Simulation summary

Crystal  Space group  Theory  Remark  Result  observed
Cd4AuAlB4F28  P-1  r2SCAN+rVV10  -  theoretical density 4.59 g cm⁻³  -
CrV  Imma  r2SCAN meta-GGA  -  theoretical density 6.79 g cm⁻³  -
ZnP2S6  I-42d  r2SCAN meta-GGA  -  theoretical density 2.60 g cm⁻³; energy above the convex hull of competing phases 15 meV/atom; cohesive energy (E_coh) 3.27 eV/atom  -
AuLaBa2  P4mm  r2SCAN meta-GGA  -  theoretical density 5.88 g cm⁻³  -
Sn17Ti5Au2O48  C2  r2SCANh  -  theoretical density 6.76 g cm⁻³  -
Zr6Nb2O17  C2  r2SCAN meta-GGA  -  theoretical density 6.18 g cm⁻³  -
ZrZnBi2O6  Cmc21  r2SCAN+rVV10  -  theoretical density 8.25 g cm⁻³; cohesive energy (E_coh) 5.07 eV/atom  -
BeZnMgO3  P6322  r2SCAN meta-GGA  -  theoretical density 4.47 g cm⁻³; energy above the convex hull of competing phases 167 meV/atom; cohesive energy (E_coh) 4.95 eV/atom  -
AlCu6KAs2  R-3m  r2SCAN meta-GGA  -  theoretical density 6.14 g cm⁻³; cohesive energy (E_coh) 3.58 eV/atom; DOS at EF 0.207 per eV per atom  -
MoO3  R3c  r2SCAN meta-GGA  -  theoretical density 4.44 g cm⁻³; cohesive energy (E_coh) 5.59 eV/atom  MoO3 (Pnma): density 4.696 g/cm³ (299 K); MoO3 (rhombic, Pnma): cohesive energy 5.5367 eV per atom (0 K)
a-Ge0.39Sb0.28Se0.33  -  r2SCAN+rVV10  a learned potential made the glass  density (d) 5.230 g cm⁻³; elastic modulus 33.489 GPa; mean coordination 3.110; mean bond distance 2.582 Å; formation energy per atom -0.021 eV/atom  -
Zn2HgCd3Te6  P3m1  r2SCAN meta-GGA  -  theoretical density 6.014 g cm⁻³; mean distance to the closest neighbouring atom 2.743 Å; lattice parameter along the a axis 4.526 Å; cell length c 22.32 Å; mean Te-site bond distance (CN = 4) 2.780 Å  -